Computed values

compound  symmetry  functional  plasma frequency [eV]  rms Fermi velocity [×10⁵ m/s]  resistivity times mean free path [×10⁻¹⁶ Ω m²]  lowest plasma frequency [eV]  highest plasma frequency [eV]  resistivity times mean free path along best axis [×10⁻¹⁶ Ω m²]
Ca$_2$Cu$_3$As$_4$  Ibam  r²SCAN  2.98  5.41  31.2  2.93  3.04  29.2
TiTaFe$_2$  P4/mmm  r²SCAN  4.98  4.99  10.3  4.94  5.06  10.1
Ca$_2$NiIrZn  Imm2  r²SCAN  3.91  5.51  18.8  3.20  4.43  15.9
AuZn2Ga  P21/m  r²SCAN  7.00  11.3  12.0  6.46  7.60  10.4